Simulation summary

| Formula | Space group | Functional | Result | measured |
|---|---|---|---|---|
| monoclinic Na₃PrHo₂Se₆ | C2/m, monoclinic | r²SCAN+rVV10 shifted to the HSE06 gap | long-wavelength refractive index 2.38; high-frequency dielectric constant ε∞ 5.64; refractive index at 589 nm 2.54; birefringence in the long-wavelength limit 0.136; birefringence (λ = 589 nm) 0.185; Abbe coefficient 11 | - |
| monoclinic Tc(SO₄)₂ | C2/c, monoclinic | r²SCAN+rVV10 shifted to the HSE06 gap | long-wavelength refractive index 1.81; high-frequency dielectric constant ε∞ 3.28; refractive index at 589 nm 1.86; birefringence in the long-wavelength limit 0.249; birefringence (λ = 589 nm) 0.295; Abbe coefficient 23 | - |
| orthorhombic KMnF₃ | Pnma, orthorhombic | r²SCAN+U shifted to the HSE06 gap | long-wavelength refractive index 1.47; high-frequency dielectric constant ε∞ 2.17; refractive index at 589 nm 1.48; birefringence in the long-wavelength limit 0.002; birefringence (λ = 589 nm) 0.002; Abbe coefficient 75 | KMnF3 (cubic, Pm-3m): refractive index = 1.4464 (at 605 nm, 298 K), electronic permittivity = 2.1 (300 K, infrared reflection) |
| rhombohedral C₁₂H₁₈S₆ | R-3, rhombohedral | r²SCAN+rVV10 shifted to the HSE06 gap | long-wavelength refractive index 1.91; high-frequency dielectric constant ε∞ 3.63; refractive index at 589 nm 1.96; birefringence in the long-wavelength limit 0.085; birefringence (λ = 589 nm) 0.109; Abbe coefficient 22 | - |
| monoclinic KBiSn₂F₈ | P2/m, monoclinic | r²SCAN+rVV10 shifted to the HSE06 gap | long-wavelength refractive index 1.81; high-frequency dielectric constant ε∞ 3.29; refractive index at 589 nm 1.86; birefringence in the long-wavelength limit 0.103; birefringence (λ = 589 nm) 0.137; Abbe coefficient 22 | - |
| monoclinic C₆H₅FN₂O | P2₁/c, monoclinic | r²SCAN+rVV10 shifted to the HSE06 gap | long-wavelength refractive index 1.82; high-frequency dielectric constant ε∞ 3.30; refractive index at 589 nm 1.90; birefringence in the long-wavelength limit 0.647; birefringence (λ = 589 nm) 0.782; Abbe coefficient 13 | - |
| tetragonal RbMg₄Sb₂As | P4/mmm, tetragonal | r²SCAN+rVV10 shifted to the HSE06 gap | long-wavelength refractive index 2.84; high-frequency dielectric constant ε∞ 8.04; refractive index at 589 nm 3.24; birefringence in the long-wavelength limit 0.058; birefringence (λ = 589 nm) 0.053; direct-transition absorption onset at α = 1 × 10⁴ cm⁻¹ 1.47 eV | - |
| orthorhombic LiAgZn₂F₈ | Cmmm, orthorhombic | r²SCAN shifted to the HSE06 gap | long-wavelength refractive index 1.77; high-frequency dielectric constant ε∞ 3.12; refractive index at 589 nm 1.90; birefringence in the long-wavelength limit 0.471; birefringence (λ = 589 nm) 0.667; direct-transition absorption onset at α = 1 × 10⁴ cm⁻¹ 2.31 eV | - |
| triclinic C₂₆H₃₄Ag₂N₁₀O₆ | P-1, triclinic | r²SCAN+rVV10 shifted to the HSE06 gap | long-wavelength refractive index 1.76; high-frequency dielectric constant ε∞ 3.10; refractive index at 589 nm 1.80; birefringence in the long-wavelength limit 0.319; birefringence (λ = 589 nm) 0.357; Abbe coefficient 25 | - |
| monoclinic Na₂Mg₂WO₆ | C2/m, monoclinic | r²SCAN shifted to the HSE06 gap | long-wavelength refractive index 1.87; high-frequency dielectric constant ε∞ 3.50; refractive index at 589 nm 1.92; birefringence in the long-wavelength limit 0.100; birefringence (λ = 589 nm) 0.111; Abbe coefficient 27 | - |
| monoclinic Ag₂CdGeTeSe₃ | Cm, monoclinic | r²SCAN+rVV10 shifted to the HSE06 gap | long-wavelength refractive index 2.97; high-frequency dielectric constant ε∞ 8.79; refractive index at 589 nm 3.15; birefringence in the long-wavelength limit 0.109; birefringence (λ = 589 nm) 0.765; direct-transition absorption onset at α = 1 × 10⁴ cm⁻¹ 0.75 eV | - |
| monoclinic Cs₂Ca₂NpO₆ | C2/m, monoclinic | r²SCAN shifted to the HSE06 gap | long-wavelength refractive index 1.80; high-frequency dielectric constant ε∞ 3.25; refractive index at 589 nm 1.83; birefringence in the long-wavelength limit 0.071; birefringence (λ = 589 nm) 0.077; Abbe coefficient 38 | - |
| tetragonal BaLaS₂F | P4/nmm, tetragonal | r²SCAN+rVV10 shifted to the HSE06 gap | long-wavelength refractive index 2.18; high-frequency dielectric constant ε∞ 4.75; refractive index at 589 nm 2.28; birefringence in the long-wavelength limit 0.113; birefringence (λ = 589 nm) 0.146; direct-transition absorption onset at α = 1 × 10⁴ cm⁻¹ 3.01 eV | - |
| monoclinic Ba₅Bi₂O₂ | C2/m, monoclinic | r²SCAN shifted to the HSE06 gap + spin-orbit coupling | long-wavelength refractive index 2.98; high-frequency dielectric constant ε∞ 8.85; refractive index at 589 nm 3.38; birefringence in the long-wavelength limit 0.230; birefringence (λ = 589 nm) 0.469; direct-transition absorption onset at α = 1 × 10⁴ cm⁻¹ 1.21 eV | - |
| cubic Rb₄U₃SnO₁₂ | Im-3m, cubic | r²SCAN shifted to the HSE06 gap + spin-orbit coupling | long-wavelength refractive index 2.16; high-frequency dielectric constant ε∞ 4.66; refractive index at 589 nm 2.29; direct-transition absorption onset at α = 1 × 10⁴ cm⁻¹ 2.41 eV; theoretical onset energy in excess of the band gap Eg 0.09 eV; direct-transition absorption onset at α = 10 × 10⁴ cm⁻¹ 3.39 eV | - |
| monoclinic Rb₂PaI₄Br₂ | C2/m, monoclinic | r²SCAN+rVV10 shifted to the HSE06 gap | long-wavelength refractive index 1.82; high-frequency dielectric constant ε∞ 3.32; refractive index at 589 nm 1.86; birefringence in the long-wavelength limit 0.044; birefringence (λ = 589 nm) 0.050; Abbe coefficient 31 | - |